DFT results

When the (100) surface of Ba6PdAg5 (space group Cmmm) (8.4 Å film) is calculated with DFT-r2SCAN, the surface energy is 0.46 J m⁻². When a (100) slab of Cd₃₁GeSe₂₄S₈ (space group Cm, #8) is calculated with DFT-r2SCAN, the surface energy is 0.33 J m⁻². We ran DFT-r2SCAN on a (100) slab of CrMnFeAl₃Si₃ (space group C2/m, #12) (spin-restricted) and found that its surface energy is 2.04 J m⁻². When a (21-31) slab of α-Si₃N₄ is calculated with r2SCAN+rVV10 (remark: may be polar), the surface energy is 3.23 J m⁻². As measured, Si3N4 (phase not stated) has a mean surface energy of 1.8 J/m² (powder, clean, not oxidised). When the (10-10) surface of GeSi4Cl2 (space group P-3m1) is calculated with r2SCAN+D4, the surface energy is 0.87 J m⁻². We ran DFT-r2SCAN on the (100) surface of GeMoO4 (space group P-1) and found that its surface energy is 1.05 J m⁻². When the (1-11) surface of Hf3ZrO8 (space group P1) is calculated with DFT-r2SCAN, the surface energy is 1.46 J m⁻². When a (101) slab of Ti₃Nb₂Ru₅ (space group P4/mmm, #123) (d_slab = 9.0 Å) is calculated with HISS (remark: doubtful: it includes the strain energy of another functional's geometry), the surface energy is 3.19 J m⁻². We ran DFT-r2SCAN on a (010) slab of ThRu₄Sb₂As₁₀ (space group C2/m, #12) (remark: may be polar) and found that its surface energy is 1.04 J m⁻². When a (001) slab of Nb₆Mo₅Al (space group Immm, #71) (d_slab = 13.6 Å) is calculated with DFT-HSE06 (remark: doubtful: it includes the strain energy of another functional's geometry), the surface energy is 2.99 J m⁻². When a (110) slab of Heusler YPd₂In (YPd₂In termination above YPd₂In) is calculated with DFT-r2SCAN, the surface energy is 1.09 J m⁻². We ran DFT-r2SCAN on a (100) slab of NaHfPd₆ (space group P4/mmm, #123) and found that its surface energy is 1.22 J m⁻². We ran DFT-r2SCAN on a (311) slab of murdochite-type Mg₆MnO₈ (remark: may be polar) and found that its surface energy is 2.15 J m⁻². We ran r2SCAN+rVV10 on a (010) slab of (CO₂)(TeF₆) (space group P2/m, #10) and found that its surface energy is 0.11 J m⁻². When a (110) slab of Zn₂SiS₂ (space group Pmn2₁, #31) is calculated with DFT-r2SCAN, the surface energy is 0.86 J m⁻². When the (10-17) surface of Ni3Ga2Si3 (space group R-3m) (no spin) is calculated with DFT-r2SCAN, the surface energy is 1.25 J m⁻². When a (100) slab of LaPtAuSi₂ (space group P4/nmm, #129) (d_slab = 10.8 Å) is calculated with DFT-PBEsol, the surface energy is 1.45 J m⁻². We ran r2SCAN+rVV10 on a (20-21) slab of CaIn₂P₂ (space group P6₃/mmc, #194) (remark: may be polar) and found that its surface energy is 0.98 J m⁻². When the (100) surface of Ag2HgGeSe4 (space group I-4) is calculated with r2SCAN+rVV10, the surface energy is 0.43 J m⁻². We ran DFT-r2SCAN on a (110) slab of half-Heusler MgPtSb (space group F-43m, #216) and found that its surface energy is 0.99 J m⁻². We ran r2SCAN+rVV10 on a (10-12) slab of 1T-LiTiS₂ (space group P-3m1, #164) and found that its surface energy is 0.70 J m⁻². When the (101) surface of α-Cs2MoO4 (space group Pnma) is calculated with DFT-r2SCAN, the surface energy is 0.22 J m⁻². When a (100) slab of K₂WO₄ (space group C2/m, #12) is calculated with DFT-r2SCAN, the surface energy is 0.28 J m⁻². We ran r2SCAN+D4 on a (100) slab of ZrNbTe₄ (space group C2/m, #12) and found that its surface energy is 0.15 J m⁻².